DFT results

Compound	Symmetry	Method	Result	measured
alpha-TiO	-	DFT (r2SCAN)	density 4.96 g/cm³; energy above competing phases 56 meV/atom; cohesive energy 6.51 eV/atom; states at Fermi level 0.21 per eV per atom	density = 4.93 g/cm³ (α, monoclinic, theoretical density); TiO (phase not stated): cohesive energy = 1238.8 kJ/mol (atomisation enthalpy at 298 K)
KMgH2F	P4/mmm	r2SCAN+rVV10	density 2.24 g/cm³; energy above competing phases 20 meV/atom; cohesive energy 3.10 eV/atom	-
monoclinic lithium manganese sulfide (Li2MnS3)	C2/m	r2SCAN+rVV10	density 2.92 g/cm³; cohesive energy 3.82 eV/atom	-
CuAl5S8	F-43m	r2SCAN+rVV10	density 3.09 g/cm³; energy above competing phases -18 meV/atom; cohesive energy 4.58 eV/atom	Cu0.5Al2.5S4 (alloy, spinel, Fd-3m): density = 3.06 g/cm³ (X-ray density)
tetragonal rubidium titanium hydride (RbTiH4)	P4/mmm	DFT (r2SCAN)	density 2.62 g/cm³; energy above competing phases 223 meV/atom; cohesive energy 2.60 eV/atom	-
monoclinic lithium strontium aluminum phosphide (LiSrAlP2)	P21/c	DFT-PBE	density 2.87 g/cm³; energy above competing phases -66 meV/atom; cohesive energy 3.68 eV/atom	-
SbB3O6	C2	DFT (r2SCAN)	density 3.76 g/cm³; energy above competing phases -26 meV/atom; cohesive energy 6.10 eV/atom	-
orthorhombic rubidium gold oxide (RbAuO2)	Cmcm	DFT (r2SCAN)	density 6.03 g/cm³; cohesive energy 3.35 eV/atom	density = 6.2 g/cm³ (KCuO2 type, X-ray diffraction)
hexagonal Sc2GeTe	P-6m2	r2SCAN+rVV10	density 5.09 g/cm³; energy above competing phases 100 meV/atom; cohesive energy 4.87 eV/atom; states at Fermi level 0.19 per eV per atom	-
tetragonal lithium manganese oxide (LiMnO2)	I-42d	DFT (r2SCAN)	density 3.91 g/cm³; energy above competing phases 200 meV/atom; cohesive energy 4.62 eV/atom	LiMnO2 (orthorhombic, Pmmn): density = 4.2 g/cm³
orthorhombic C2N2S	Cmcm	r2SCAN+D4	density 1.47 g/cm³; energy above competing phases 666 meV/atom	-
zabuyelite (Li2CO3)	C2/c	DFT (r2SCAN)	density 2.12 g/cm³; energy above competing phases -230 meV/atom; cohesive energy 5.24 eV/atom	density = 2.11 g/cm³ (273 K)
tetragonal lutetium hafnium hydride (LuHfH4)	P4/mmm	r2SCAN+rVV10	density 10.63 g/cm³; energy above competing phases -12 meV/atom; cohesive energy 4.12 eV/atom; states at Fermi level 0.12 per eV per atom	-
tetragonal rubidium manganese chloride (Rb2MnCl4)	I4/mmm	r2SCAN+rVV10	density 3.06 g/cm³; energy above competing phases -3 meV/atom; cohesive energy 3.56 eV/atom	density = 2.97 g/cm³ (K2NiF4 type, immersion)
trigonal CaBi2O2F	P-3m1	r2SCAN+rVV10	density 7.21 g/cm³; energy above competing phases 91 meV/atom; cohesive energy 4.42 eV/atom	-
monoclinic TlBiSeI2	P21/m	r2SCAN+rVV10	density 6.60 g/cm³; energy above competing phases 33 meV/atom; cohesive energy 2.63 eV/atom	-